Formula & Symmetry & Functional & Result \\
\hline
AsNSr4Te & Cmcm & r2SCAN+rVV10 & average Bader volume of Sr 20.4 Å³; average Bader volume of As 52.2 Å³; average Bader volume of N 19.5 Å³; average Bader volume of Te 53.0 Å³ \\
AgAl2Mg & Cmcm & r²SCAN & average Bader volume of Mg 6.9 Å³; average Bader volume of Ag 33.1 Å³; average Bader volume of Al 16.5 Å³ \\
monoclinic O2Zr & - & r²SCAN & average Bader volume of Zr 10.0 Å³; average Bader volume of O 12.7 Å³ \\
AgCa3Zn3 & C2/m & r²SCAN & average Bader volume of Ca 16.3 Å³; average Bader volume of Ag 28.7 Å³; average Bader volume of Zn 31.0 Å³ \\
CuPt2RhO6 & Cmmm & r2SCAN+U & average Bader volume of Cu 10.1 Å³; average Bader volume of Pt 12.9 Å³; average Bader volume of Rh 15.0 Å³; average Bader volume of O 10.0 Å³ \\
NbZnGaAl & I-4m2 & r²SCAN & average Bader volume of Nb 16.7 Å³; average Bader volume of Zn 16.6 Å³; average Bader volume of Ga 16.8 Å³; average Bader volume of Al 12.6 Å³ \\
CaMgSi2 & Pnma & r²SCAN & average Bader volume of Ca 14.8 Å³; average Bader volume of Mg 6.9 Å³; average Bader volume of Si 31.5 Å³ \\
F5K2NaOV & I4mm & r2SCAN+U & average Bader volume of K 18.6 Å³; average Bader volume of Na 7.4 Å³; average Bader volume of V 6.8 Å³; average Bader volume of O 15.7 Å³; average Bader volume of F 14.7 Å³ \\
C6H6BiCl4N3 & P-1 & r2SCAN+rVV10 & average Bader volume of Bi 21.0 Å³; average Bader volume of C 10.5 Å³; average Bader volume of N 12.0 Å³; average Bader volume of H 5.3 Å³; average Bader volume of Cl 34.1 Å³ \\
ordered K1.5Li1.5As & R-3m & r2SCAN+rVV10 & average Bader volume of K 24.6 Å³; average Bader volume of Li 4.7 Å³; average Bader volume of As 67.5 Å³ \\
BaCoO4Si & P63 & r2SCAN+U & average Bader volume of Ba 24.9 Å³; average Bader volume of Co 11.6 Å³; average Bader volume of Si 2.8 Å³; average Bader volume of O 16.3 Å³ \\
BaIn2Mg3 & C2/m & r²SCAN & average Bader volume of Ba 32.0 Å³; average Bader volume of Mg 11.5 Å³; average Bader volume of In 54.0 Å³ \\